Cu3 Ge2 Nb2 O12 (Pn-3, cubic) was studied in r²SCAN+U, where its theoretical dE_g/d ln V equals -1.25 eV, its pressure coefficient of the energy gap (dE_g/dp) equals 5.3 meV per GPa, its theoretical change in the minimum direct gap per unit volumetric strain equals -1.25 eV and its magnetic moment enhancement for a volume increase of 1% equals 0.08 %.